Computed values

Q: What does r2SCAN+U+rVV10 give for Ga2CrCl8 (space group C2/m)?
A: The volume of the unit cell (Z = 2) is 574.2 Å³ and the volume per atom is 26.10 Å³.

Q: What does GGA-PBE give for potassium tungsten chloride (K2WCl6) (space group Fm-3m, cubic)?
A: The volume of the unit cell (36 atoms) is 997.0 Å³.

Task: estimate the r2SCAN+D3(BJ) result for scandium indium selenide (ScIn2Se4) (space group R-3m, rhombohedral).
Answer: volume of the unit cell (hexagonal axes, Z = 3) 575.9 Å³ and volume per atom 27.43 Å³

Task: estimate the r2SCAN meta-GGA result for the Dy-Ni-Zn compound DyNiZn (space group P-62m, hexagonal).
Answer: volume of the unit cell (9 atoms) 156.2 Å³ and volume per atom 17.35 Å³

Task: estimate the HSE06 hybrid DFT result for ZrRuIrAl (space group F-43m).
Answer: volume of the unit cell (16 atoms) 245.1 Å³

Task: estimate the DFT-LDA result for the W-Mo-Ir-Ru compound WMoIrRu (space group Pmmm, orthorhombic).
Answer: volume of the unit cell (Z = 1) 57.49 Å³

Q: What does GGA-PBEsol give for zirconium cobalt nickel silicide (ZrCoNiSi2) (space group I-4m2, tetragonal)?
A: The volume of the unit cell (Z = 2) is 133.0 Å³.

Q: What does PBEsol, at 300 K with vibrations, on the crystal relaxed again in that give for indium nitride (InN)?
A: The volume of the unit cell is 62.36 Å³ and the number of formula units Z is 2.

Task: estimate the r2SCAN meta-GGA result for CsAu(OH)2 (space group C2, monoclinic).
Answer: volume of the unit cell 212.0 Å³ and number of atoms in the cell 12

Q: What does r2SCAN+rVV10 give for C7H4AsF7N4S3 (space group P-1)?
A: The volume of the unit cell (52 atoms) is 646.9 Å³.

Q: What does HSE06 hybrid DFT give for lithium yttrium platinum silicide (LiYPtSi) (space group F-43m, cubic)?
A: The volume of the unit cell is 264.3 Å³ and the number of atoms in the cell is 16.

Q: What does MACE-MPA-0 (machine-learned potential) give for the Cu-Zn compound Cu3Zn5 (space group Cmmm, orthorhombic)?
A: The volume of the unit cell is 213.1 Å³ and the number of formula units Z is 2.

Task: estimate the r2SCAN+rVV10 result for calcium magnesium potassium iodide (CaMgK2I6) (space group Pm, monoclinic).
Answer: volume of the unit cell (Z = 1) 390.1 Å³

Task: estimate the r2SCAN meta-GGA result for Hf8HgZn2C6Bi (space group P21/m, monoclinic).
Answer: volume of the unit cell (Z = 2) 560.9 Å³ and volume per atom 15.58 Å³

Q: What does BEEF-vdW give for CaCo2SiP (space group I4mm)?
A: The volume of the unit cell is 144.7 Å³ and the number of formula units Z is 2.

Q: What does MACE-MPA-0 (machine-learned potential) give for silver zinc indium selenide (AgZn2InSe4) (space group Cm, monoclinic)?
A: The volume of the unit cell is 421.1 Å³, the number of formula units Z is 2 and the volume per atom is 26.32 Å³.